Computed values

crystal; space group; theory; result
In3SbAs2; Cmc21; MACE-MPA-0 (machine-learned potential); unit cell volume (24 atoms) 760.2 Å³
tetragonal ScTi2Al; I4/mmm, tetragonal; DFT-PBE; "unit cell volume 145.9 Å³; number of formula units Z 2"
Ti3Al; Fm-3m; MACE-MPA-0 (machine-learned potential); unit cell volume (16 atoms) 259.8 Å³
rock-salt ScN; Fm-3m; SevenNet-l3i5 (machine-learned potential); unit cell volume (Z = 4) 91.78 Å³
rhombohedral sodium hexabromoplatinate(IV); R-3, rhombohedral; DFT (LDA); "unit cell volume (hexagonal axes, 27 atoms) 685.9 Å³; volume per atom 25.40 Å³"
hexagonal SnGe; P63mc, hexagonal; SevenNet-0 (machine-learned potential); "unit cell volume 120.0 Å³; number of formula units Z 2"
fluorite iridium oxide; Fm-3m, cubic; DFT-PBE; "unit cell volume 122.1 Å³; number of formula units Z 4"
rhombohedral silver chromium disulfide; R3m, rhombohedral; DFT-PBE; "unit cell volume (hexagonal axes) 221.3 Å³; number of atoms in the cell 12"
orthorhombic Sc2HfTe4; Cmmm, orthorhombic; BEEF-vdW; "unit cell volume 398.4 Å³; number of atoms in the cell 14; volume per atom 28.46 Å³"
tetragonal CaPt3P; I4mm, tetragonal; rev-vdW-DF2; "unit cell volume (10 atoms) 174.9 Å³; volume per atom 17.49 Å³"
orthorhombic SrCuO2; Cmcm, orthorhombic; DFT (LDA); "unit cell volume 218.3 Å³; number of atoms in the cell 16"
orthorhombic Ba4B11O20F; Cmc21, orthorhombic; vdW-DF2; "unit cell volume 1839 Å³; number of formula units Z 4"
monoclinic IrRhPt10; C2/m, monoclinic; r²SCAN+D3(BJ)-ATM; unit cell volume (24 atoms) 359.9 Å³
ThMoSi; P4/nmm; r²SCAN+rVV10; unit cell volume (6 atoms) 125.9 Å³
rhombohedral MgZn5O6; R3, rhombohedral; DFT-PBEsol; "unit cell volume (hexagonal axes) 426.8 Å³; number of formula units Z 3"
orthorhombic Co4HfZrSi4; Cmmm, orthorhombic; DFT-PBE; "unit cell volume 271.1 Å³; number of atoms in the cell 20; volume per atom 13.56 Å³"